DFT results

Compound, Symmetry, Functional, Result
Mn4Ir4P, P4/nmm, r2SCAN meta-GGA, density 13.50 g/cm³; energy above competing phases 75 meV/atom; cohesive energy 5.43 eV/atom; states at Fermi level 0.38 per eV per atom
orthorhombic La8LuIr, No. 63, r2SCAN meta-GGA, density 7.03 g/cm³; cohesive energy 4.46 eV/atom